Computed values

wurtzite AlN [P63mc], Ca on Al's site next to a vacancy of Al by r2SCAN (remark: Ca_Al–v_Al(-4) may not be converged; Ca_Al–v_Al can rearrange into a lower defect; v_Al can rearrange into a lower defect) -> binding energy Eb (Ca(Al)′ + V(Al)′′′ ⇌ (Ca(Al)-V(Al))′′′′, positive if bound) -0.69 eV
tetragonal Sr2Sc2O5 [P4/mmm] by r2SCAN -> hydrostatic pressure coefficient of the energy gap 9.3 meV/GPa, theoretical dE_g/d ln V -1.11 eV, theoretical dE_g^dir/d ln V -1.11 eV, bulk modulus (K) 119 GPa
tetragonal Nb4AlSb2 [I4/mcm], oxygen in an interstitial position (O(i)) by r2SCAN -> binding energy (BE) of one additional O atom 2.12 eV, relaxation volume of one O interstitial 10.8 Å³, net cell magnetic moment change ΔM for one added O atom 0.00 μ_B
Ir3W/a-Al2O3 gate stack by r2SCAN (remark: a learned potential made the glass) -> work function of the metal surface exposed by separating the interface 4.939 eV, unrelaxed work of separation 1.900 J/m2